DFT results

tetragonal PtCu4Au5 in P4/mmm, No. 123 by r²SCAN -> average Bader volume of Pt 16.8 Å³, average Bader volume of Cu 10.9 Å³, average Bader volume of Au 17.7 Å³
trigonal Sr3Al2MoO9 in P-3m1, No. 164 by r²SCAN -> energy above the convex hull 2 meV/atom, E_coh 5.98 eV per atom, density ρ 5.44 g/cm³